First-principles data

According to r²SCAN, harmonic, NaLi3Cl4 (I-42m, no. 121) has a ratio of the lowest phonon gap's upper edge to its lower (1 if there is no gap) by r2SCAN of 1.13, a zero-point energy by r2SCAN of 38.8 meV per atom and a vibrational entropy at 298 K by r2SCAN of 247.2 J/(mol K).

According to r²SCAN, harmonic, CrB-type NbB has a ratio of the lowest phonon gap's upper edge to its lower (1 if there is no gap) by r2SCAN of 1.54, a zero-point energy by r2SCAN of 73.8 meV per atom and a vibrational entropy at 298 K by r2SCAN of 31.0 J/(mol K). Experimentally, it has a standard entropy of 8.91 cal/(mol K) (298 K).

According to r²SCAN+D4, harmonic, VOF3 (Imm2) has a ratio of the lowest phonon gap's upper edge to its lower (1 if there is no gap) by r2SCAN of 1.12, a zero-point energy by r2SCAN of 66.6 meV per atom and a vibrational entropy at 298 K by r2SCAN of 116.5 J/(mol K).

At the r²SCAN, harmonic level, TaNbSn (Cmcm, no. 63) (element: Sn) shows a ratio of the lowest phonon gap's upper edge to its lower (1 if there is no gap) by r2SCAN of 1, a zero-point energy by r2SCAN of 28.1 meV per atom, a vibrational entropy at 298 K by r2SCAN of 104.4 J/(mol K), a mean frequency of Sn's vibrations by r2SCAN of 146 cm⁻¹, a mean force constant of Sn by r2SCAN of 161 N/m and a root-mean-square displacement of Sn along one axis at 0 K by r2SCAN of 0.0331 Å.